We ran r²SCAN+rVV10, harmonic on tetragonal SnLi4 [I4/m] and found that its lowest optical phonon at Γ (negative if imaginary) by r2SCAN is 178 cm⁻¹, its highest phonon at Γ without the LO shift by r2SCAN is 384 cm⁻¹, its lowest phonon among the waves that double the cell (negative if imaginary) by r2SCAN is 34 cm⁻¹, its most imaginary phonon (negative, or 0 if there is none) by r2SCAN is 0 cm⁻¹, its top of the phonon spectrum by r2SCAN is 396 cm⁻¹ and its mean phonon frequency by r2SCAN is 243 cm⁻¹.
We ran r²SCAN, harmonic on orthorhombic TaAg2CsTe4 [Ama2] and found that its lowest optical phonon at Γ (negative if imaginary) by r2SCAN is 20 cm⁻¹, its highest phonon at Γ without the LO shift by r2SCAN is 215 cm⁻¹, its lowest phonon among the waves that double the cell (negative if imaginary) by r2SCAN is -5 cm⁻¹ and its top of the phonon spectrum by r2SCAN is 219 cm⁻¹.